Computed values

monoclinic Ca2ZnGe (space group P2_1/m); r2SCAN; modulus of elasticity in shear: 32.6 GPa; Young's modulus (Y): 78.4 GPa; Poisson's ratio ν: 0.20; calculated density: 3.63 g/cm³; incompressibility K: 42.8 GPa; A^U: 0.51
rhombohedral Dy2PtAl6Si4 (space group R-3m); r2SCAN; modulus of elasticity in shear: 54.9 GPa; Young's modulus (Y): 138 GPa; Poisson's ratio ν: 0.25; calculated density: 5.24 g/cm³; incompressibility K: 93.0 GPa; A^U: 0.24
trigonal CoMnSc2O6 (space group P31m); r2SCAN+U; modulus of elasticity in shear: 80 GPa; Young's modulus (Y): 210 GPa
monoclinic Fe4Ir3 (space group C2/m); r2SCAN; modulus of elasticity in shear: 85 GPa; Young's modulus (Y): 225 GPa
orthorhombic LiEuO2 (space group Pnma); r2SCAN; modulus of elasticity in shear: 47.9 GPa; Young's modulus (Y): 125 GPa; Poisson's ratio ν: 0.31; calculated density: 6.04 g/cm³; incompressibility K: 110 GPa; A^U: 0.46
SrCaAu10 (space group Pmmm); r2SCAN; modulus of elasticity in shear: 27.9 GPa; Young's modulus (Y): 77.0 GPa; Poisson's ratio ν: 0.38; calculated density: 13.8 g/cm³; incompressibility K: 106 GPa; A^U: 0.27
sulfoapatite Ba10(PO4)6S; r2SCAN; modulus of elasticity in shear: 30.0 GPa; Young's modulus (Y): 78.2 GPa; Poisson's ratio ν: 0.30; calculated density: 4.68 g/cm³; incompressibility K: 65.6 GPa; A^U: 0.06
monoclinic LiLuScTaO6 (space group Pm); r2SCAN; modulus of elasticity in shear: 69 GPa; Young's modulus (Y): 180 GPa